DFT results

With r2SCAN+rVV10, we obtain for monoclinic Bi₄Mg₂ScBa₂ (space group C2/m) a unit cell volume of 583.0 Å³ and a number of atoms in the cell of 18.